Computed values

LaHo3S6 in P21/m | r2SCAN meta-GGA (remark: 4f levels left out) | energy above hull 0.0 meV/atom | density 5.78 g/cm³